{"formula": "Be₄ZnSe₅", "sg": "I-4m2", "xc": "HSE06", "conventional cell volume [Å³]": 363.0, "number of atoms in the cell": 20}
{"formula": "Ge3Si", "sg": "P-4m2", "xc": "PBE", "unit-cell volume [Å³]": 91.35, "number of atoms in the cell": 4, "volume per atom [Å³]": 22.84}
{"formula": "SrZnGeH2", "sg": "P3m1", "xc": "r2SCAN", "unit cell volume [Å³]": 76.70, "number of atoms in the cell": 5}
{"formula": "AlGaP₂", "sg": "P-4m2", "xc": "r2SCAN", "cell volume V [Å³]": 82.33, "number of formula units Z": 1}
{"formula": "ordered In₀.₅Ga₀.₅Te", "sg": "R3m", "xc": "r2SCAN", "volume of the unit cell (hexagonal axes) [Å³]": 415.2, "number of atoms in the cell": 12}
{"formula": "MgMn₄Ge₃", "sg": "P4/nmm", "xc": "r2SCAN", "unit cell volume [Å³]": 801.1, "number of atoms in the cell": 48, "volume per atom [Å³]": 16.69}
{"formula": "ZrTiCuZn", "sg": "Pma2", "xc": "r2SCAN", "unit cell volume [Å³]": 130.7, "number of atoms in the cell": 8}
{"formula": "SrCaSn₂O₆", "sg": "Fm-3m", "xc": "PBEsol", "volume of the conventional unit cell [Å³]": 529.7, "number of formula units Z": 4}
{"formula": "PdNiGe₂", "sg": "Pmc2₁", "xc": "r2SCAN", "unit cell volume [Å³]": 117.7, "number of formula units Z": 2}
{"formula": "Pd₃Zn₂Al", "sg": "Cmmm", "xc": "PET-OMat-S (machine-learned potential)", "conventional cell volume (Z = 2) [Å³]": 174.2, "volume per atom [Å³]": 14.52}
{"formula": "Ge2SnSi3C6", "sg": "P1", "xc": "r2SCAN", "unit cell volume [Å³]": 146.0, "number of formula units Z": 1}
{"formula": "Cu₃Si", "sg": "I4/mmm", "xc": "HSE12", "cell volume (8 atoms) [Å³]": 95.70, "volume per atom [Å³]": 11.96}